DFT results

r2SCAN+U and HSE06 predicts that MnSb3(PO4)6 (space group #1) has a max. longitudinal piezo coefficient e of 0.14 C/m², an effective d33 along the optimum direction of 3.1 pC/N, a highest shear-mode piezoelectric charge coefficient of 6.9 pC/N, an absolute value of the hydrostatic piezoelectric charge coefficient of 0.4 pC/N, a max. longitudinal piezo voltage constant g of 52.7 mV m/N and a largest squared electromechanical coupling coefficient for thickness vibration of 0.3 %.
r2SCAN+U and HSE06 predicts that Bi2MgMnO6 (space group #146) has a max. longitudinal piezo coefficient e of 4.39 C/m², an effective d33 along the optimum direction of 39.2 pC/N, a highest shear-mode piezoelectric charge coefficient of 73.1 pC/N, an absolute value of the hydrostatic piezoelectric charge coefficient of 22.8 pC/N, a max. longitudinal piezo voltage constant g of 74.3 mV m/N and a largest squared electromechanical coupling coefficient for thickness vibration of 26.0 %.